Computed values

At the r2SCAN level, VFeCu4 [Cmmm] (remark: doubtful) shows a unit-cell volume (Z = 2) of 143.8 Å³.